Calculations on tetragonal V2O5 (P4/nmm) with G0W0@r2SCAN yield a G0W0 Fermi surface complexity factor for electrons of 4.1, a G0W0 electron effective mass along the lightest direction of 1.16 m_0, an assured Fermi surface complexity factor for electrons from G0W0 of 2.3 and an assured electron DOS mass m_de from one-shot GW of 2.68 m_0.